Computed values

Task: estimate the r2SCAN result for ScRu2 (space group P63/mmc).
Answer: percent expansion of the a axis for 1% volume expansion 0.30 and Δc/c (%) per 1% ΔV/V 0.41

Task: estimate the HSE06 result for type-II clathrate germanium.
Answer: relaxation-time-normalized electrical conductivity of the undoped crystal at 900 K 0.0026 ×10¹⁸ per Ω m s

Task: estimate the r2SCAN+rVV10 result for Sb2Te2S (space group R-3m, rhombohedral).
Answer: V/N 30.0 Å³ per atom

Task: estimate the r2SCAN result for Ca2Ag3Sn2 (space group C2/m, monoclinic).
Answer: CIE L* 81, a* value -1, b* value 4 and chroma C* 5

Task: estimate the r2SCAN + SOC result for mobile holes (h⁺) in osmium ditelluride (OsTe2) (space group Pnnm, orthorhombic) (remark: The undoped crystal's own electrons and holes change the coefficient by 10 μV/K or more up to 10¹⁹ per cm³ at 900 K, and the second set's often at heavier doping and lower temperature too. Those values hang on the gap, and on giving electrons and holes the same relaxation time. r2SCAN usually makes a gap too narrow. HSE06 gives these bands a gap of 1.07 eV).
Answer: maximum S²σ/τ at 300 K 14 ×10¹⁰ W/(m K² s), maximum S²σ/τ at 600 K 39 ×10¹⁰ W/(m K² s) and maximum S²σ/τ at 900 K 63 ×10¹⁰ W/(m K² s)

Q: What does r2SCAN give for LaPdBN (space group P4/nmm, tetragonal)?
A: The number of electrons in occupied 5d states per La atom is 1.7, the normalized first moment of the occupied La 5d projected density of states about E_F is -3.34 eV, the number of electrons in occupied 4f states per La atom is 0.2, the normalized first moment of the occupied La 4f projected density of states about E_F is -2.98 eV, the number of electrons in occupied 4d states per Pd atom is 9.1 and the normalized first moment of the occupied Pd 4d projected density of states about E_F is -3.94 eV.

Q: What does HSE06 give for Pb3SbF9 (space group P4/nmm, tetragonal)?
A: The theoretical energy gap is 5.55 eV.

Q: What does r2SCAN+U give for SrMo3O6(PO4)2 (space group P21/m) (remark: without LO-TO splitting)?
A: The highest optical phonon frequency at Γ is 1164 cm-1.

Task: estimate the r2SCAN result for Hf2ON2 (space group P1, triclinic).
Answer: elastic stiffness C24 -0.6 GPa, elastic stiffness C25 1.0 GPa, elastic stiffness C26 -7.3 GPa, elastic stiffness C34 0.9 GPa, elastic stiffness C35 -0.6 GPa and elastic stiffness C36 7.4 GPa

Q: What does r2SCAN + SOC give for pyrargyrite silver thioantimonite?
A: The undoped Seebeck coefficient at 600 K is -63 uV/K and the undoped Seebeck coefficient at 900 K is -9 uV/K.

Q: What does r2SCANh give for YMg7Al13C14 (space group P1, triclinic)?
A: The theoretical min. direct gap is 2.49 eV and the ρ is 3.16 g/cm^3.

Task: estimate the r2SCAN result for Au2Ga2Se3S (space group C2).
Answer: m*_DOS (electrons) 0.54 m₀, effective density of states in the conduction band at 300 K 1e+19 cm⁻³, CB1–CB2 separation 0.67 eV, effective hole mass 1.5 m₀, density-of-states mass m_d* for holes 3.5 m₀ and effective density of states for holes at T = 300 K 1.6e+20 cm⁻³

Q: What does r2SCAN give for Mg2Zn3CdS2Se4 (space group P1, triclinic)?
A: The lowest zone-centre optic mode frequency (negative when imaginary) is 52.93 cm-1.

Q: What does r2SCAN+rVV10 give for MgCd2Se2S (space group Cmc21, orthorhombic) (at 300 K)?
A: The frequency ω at which the normalized cumulative κ_L of 100 nm grains reaches 50% is 38 cm-1 and the frequency ω at which the normalized cumulative κ_L of 100 nm grains reaches 90% is 115 cm-1.

Q: What does r2SCAN give for SrPdSn3 (space group I4mm)?
A: The electric field gradient V_zz at Sr is 1.53 ×10²¹ V/m², the η_Q(Sr) is 0.00, the magnitude of C_Q(Sr) is 11.3 MHz and the highest ν_NQR(Sr) is 1.88 MHz.

Q: What does r2SCAN+U+rVV10 give for titanium oxybromide (TiOBr) (space group Pmmn, orthorhombic)?
A: The highest phonon frequency ω_max is 749 cm-1, the maximum longitudinal phonon frequency at the Gamma point is 704 cm-1, the average phonon frequency ⟨ω⟩ is 267 cm-1, the Debye temperature from the first moment of the phonon density of states is 513 K, the widest gap in the phonon density of states is 0 cm-1 and the ZPVE is 49.7 meV/atom.

Q: What does r2SCAN give for V8Mn2Fe (space group C2/m, monoclinic)?
A: The heat of formation is -0.09 eV/atom.

Task: estimate the HSE06 + SOC result for electrons in LaMg2NbN4 (space group Pmn21).
Answer: peak τ-scaled power factor σS²/τ at 300 K under the constraint abs(S) ≥ 100 μV K⁻¹ 3.5 ×10¹⁰ W/(m K² s) and peak τ-scaled power factor σS²/τ at 600 K under the constraint abs(S) ≥ 100 μV K⁻¹ 9.4 ×10¹⁰ W/(m K² s)

Task: estimate the PBEsol+DMFT result for CoCrRhSe4 (space group Cm, monoclinic).
Answer: largest screened d-shell local moment in the paramagnetic phase 3.199 μ_B and largest instantaneous d-shell moment m_inst 3.446 μ_B

Q: What does r2SCAN give for niobium digermanide (NbGe2) (space group P6222, hexagonal)?
A: The bulk modulus K is 155 GPa.

Task: estimate the PBEsol result for SrNiSeO6 (space group P312, trigonal) (remark: doubtful).
Answer: static dielectric constant κ 11.2

Q: What does r2SCAN+U+rVV10 give for alpha-vanadyl sulfate (space group P4/n, tetragonal)?
A: The elastic stiffness C11 is 266 GPa, the elastic stiffness C12 is -4.7 GPa, the elastic stiffness C13 is 9.1 GPa, the elastic stiffness C33 is 77.3 GPa, the elastic stiffness C44 is 37.9 GPa and the elastic stiffness C66 is 50.6 GPa.

Task: estimate the r2SCAN result for Y2MgS3 (space group I4/mmm, tetragonal).
Answer: PDOS(E_F) of yttrium 4d orbitals per eV per atom of Y 0.58 and PDOS(E_F) of sulfur 3p orbitals per eV per atom of S 0.052

Task: estimate the r2SCAN+D4 result for a (01-12)-oriented surface of cadmium diarsenide (CdAs2) (space group P-3m1, trigonal).
Answer: surface energy γ 0.46 J m-2